Computed values

According to GGA-PBEsol, InSn intermetallic [#12] has a cell volume (Z = 2) of 104.4 Å³. At the r²SCAN level, the cobalt chromium oxide Co4Cr2O9 [#150] shows a unit cell volume of 264.3 Å³ and a number of formula units Z of 2. According to GGA-PBEsol, Ti2MoIr intermetallic [#225] has a unit cell volume (Z = 4) of 235.3 Å³. At the r²SCAN level, the gold germanide Au12Ge [#204] shows a unit cell volume (26 atoms) of 465.2 Å³ and a volume per atom of 17.89 Å³. At the r²SCAN level, the ruthenium phosphide RuP3 [#2] shows a unit cell volume of 244.8 Å³, a number of formula units Z of 4 and a volume per atom of 15.30 Å³. At the r²SCAN level, rooseveltite (BiAsO4) shows a conventional cell volume (24 atoms) of 324.3 Å³ and a volume per atom of 13.51 Å³. At the r²SCAN level, Fe3Pt2Pd3 intermetallic [#115] shows a cell volume V of 113.5 Å³, a number of atoms in the cell of 8 and a volume per atom of 14.18 Å³. At the r²SCAN level, Ga2AlN2P [Cm] shows a volume of the conventional unit cell (12 atoms) of 163.3 Å³ and a volume per atom of 13.61 Å³. According to GGA-PBEsol, the yttrium indium sulfide Y3InS [#221] has a conventional cell volume of 132.5 Å³, a number of atoms in the cell of 5 and a volume per atom of 26.50 Å³. According to r²SCAN+rVV10, Mg2SiO4 [Fd-3m] has a unit-cell volume (Z = 8) of 520.8 Å³. According to HSE, CaTi2Ga4 [I4/mmm] has a unit cell volume (14 atoms) of 250.8 Å³. According to PET-OMat-S (machine-learned potential), NiPt5Fe2 intermetallic [#139] has a volume of the unit cell (Z = 2) of 229.2 Å³. According to GGA-PBEsol, stannite Cu2ZnGeS4 has a unit cell volume of 292.9 Å³, a number of atoms in the cell of 16 and a volume per atom of 18.31 Å³. At the r²SCAN level, Ca2PtH4 [Pmmn] shows a unit-cell volume of 189.1 Å³ and a number of formula units Z of 2. According to optPBE-vdW, ScAgAl intermetallic [#38] has a volume of the unit cell (Z = 2) of 114.9 Å³. According to PET-MAD-S 1.6 (machine-learned potential), the zirconium vanadium silicide ZrVSi2 [#11] has a cell volume (Z = 2) of 122.7 Å³. At the r²SCAN+rVV10 level, the silver magnesium aluminum selenide AgMg2AlSe4 [#121] shows a conventional cell volume of 402.6 Å³, a number of formula units Z of 2 and a volume per atom of 25.16 Å³. At the HSE level, the zinc indium selenide ZnIn2Se4 [#82] shows a conventional cell volume of 388.4 Å³, a number of formula units Z of 2 and a volume per atom of 27.74 Å³. According to GGA-PBEsol, TaTiRu2 intermetallic [#123] has a unit cell volume (4 atoms) of 59.34 Å³. According to PW91, cubic spinel Ge3N4 has a cell volume V (56 atoms) of 584.0 Å³. At the revTPSS level, Ag8SiS6 [#33] (remark: it relaxed far from the starting structure) shows a unit cell volume (60 atoms) of 1142 Å³ and a volume per atom of 19.03 Å³. At the HSE12s level, Ba2AgPd3Zn4 intermetallic [#21] shows a volume of the unit cell of 448.5 Å³ and a number of atoms in the cell of 20. According to r²SCAN, ZnSiO3 [#62] has a unit cell volume (20 atoms) of 165.0 Å³. At the r²SCAN level, BaCaSbBr [#166] shows a unit cell volume (hexagonal axes) of 931.3 Å³ and a number of atoms in the cell of 24. At the Stillinger-Weber (force field) level, Cd2HgS2Se [#156] shows a cell volume (Z = 1) of 155.2 Å³ and a volume per atom of 25.86 Å³. At the GGA-PBEsol level, Pb2Hg3ZnS6 [P3m1] shows a unit cell volume of 324.0 Å³ and a number of formula units Z of 1. At the PET-OMAD-S (machine-learned potential) level, the lithium mercury thallium telluride LiHg2TlTe4 [#1] shows a volume of the conventional unit cell (16 atoms) of 542.1 Å³ and a volume per atom of 33.88 Å³. At the mBEEF level, NbVW2 intermetallic [#225] shows a unit cell volume of 244.0 Å³, a number of atoms in the cell of 16 and a volume per atom of 15.25 Å³. At the r²SCAN+D3(BJ) level, WReS3Se [#156] shows a unit cell volume (Z = 1) of 109.7 Å³. At the GGA-PBEsol level, MgCN2 [#166] shows a volume of the conventional unit cell (hexagonal axes) of 129.9 Å³ and a number of atoms in the cell of 12. According to GGA-PBE, ScNi5 intermetallic [#191] has a conventional cell volume (6 atoms) of 77.38 Å³. According to r²SCAN, the tungsten molybdenum nitride WMoN [#160] has a unit-cell volume (hexagonal axes, 9 atoms) of 108.6 Å³ and a volume per atom of 12.06 Å³.